First-principles data

compound; symmetry; method; result
La7Ru4C9; C2/m; r2SCAN; "mean Bader basin volume (La) 22.1 Å³; mean Bader basin volume (Ru) 21.8 Å³; mean Bader basin volume (C) 13.5 Å³"
Tl3Mg2US6; C2/m; r2SCAN; "mean Bader basin volume (Tl) 28.5 Å³; mean Bader basin volume (Mg) 6.0 Å³; mean Bader basin volume (U) 18.2 Å³; mean Bader basin volume (S) 28.8 Å³"
SrRhIrAs2; I-4m2; r2SCAN; "mean Bader basin volume (Sr) 19.2 Å³; mean Bader basin volume (Rh) 17.7 Å³; mean Bader basin volume (Ir) 20.8 Å³; mean Bader basin volume (As) 21.4 Å³"
C7H9ClN4O2; P-1; r2SCAN+rVV10; "mean Bader basin volume (C) 7.9 Å³; mean Bader basin volume (H) 6.0 Å³; mean Bader basin volume (O) 15.5 Å³; mean Bader basin volume (N) 11.8 Å³; mean Bader basin volume (Cl) 27.2 Å³"
K3PaPu2Se6; C2/m; r2SCAN+rVV10; "mean Bader basin volume (K) 21.5 Å³; mean Bader basin volume (Pa) 21.9 Å³; mean Bader basin volume (Pu) 22.7 Å³; mean Bader basin volume (Se) 38.2 Å³"
SrGd2PtO5; P4/mbm; r2SCAN; "mean Bader basin volume (Sr) 17.3 Å³; mean Bader basin volume (Gd) 13.6 Å³; mean Bader basin volume (Pt) 18.6 Å³; mean Bader basin volume (O) 12.5 Å³"
Ba2AgAu3Ge4; P-4m2; r2SCAN; "mean Bader basin volume (Ba) 25.3 Å³; mean Bader basin volume (Ag) 20.9 Å³; mean Bader basin volume (Au) 25.5 Å³; mean Bader basin volume (Ge) 20.0 Å³"
SrPd3Si; Imma; r2SCAN; "mean Bader basin volume (Sr) 19.1 Å³; mean Bader basin volume (Pd) 22.4 Å³; mean Bader basin volume (Si) 13.8 Å³"
C12H2AgBr2N4; P-1; r2SCAN+rVV10; "mean Bader basin volume (Ag) 18.8 Å³; mean Bader basin volume (C) 9.4 Å³; mean Bader basin volume (N) 18.7 Å³; mean Bader basin volume (H) 5.4 Å³; mean Bader basin volume (Br) 30.2 Å³"
fluorite-type HoH2; -; r2SCAN; "mean Bader basin volume (Ho) 16.4 Å³; mean Bader basin volume (H) 8.8 Å³"
Mg14MnAl; Amm2; r2SCAN; "mean Bader basin volume (Mg) 13.3 Å³; mean Bader basin volume (Mn) 50.6 Å³; mean Bader basin volume (Al) 50.9 Å³"
Sc2MgAg6; C2/m; r2SCAN; "mean Bader basin volume (Sc) 11.5 Å³; mean Bader basin volume (Mg) 6.4 Å³; mean Bader basin volume (Ag) 22.8 Å³"